DFT-r2SCAN predicts that BaMn$_3$NiAs$_3$ [P4/nmm] has a maximum atomic magnetic moment μ$_{max}$ of 3.92 Bohr magnetons, a saturation magnetic polarisation J$_s$ of 0.00 T, an unsigned degree of spin polarisation at E$_F$ of 0.00 % and an E(lowest non-FM order) − E(FM) of -345 meV per magnetic atom.
r2SCAN+rVV10 gives CuGa2AsS2 [I-4m2] a density of 4.80 g/cm³, a decomposition energy ΔE$_d$ (compound minus competing phases) of 39 meV per atom and a cohesive energy per atom of 3.82 eV per atom.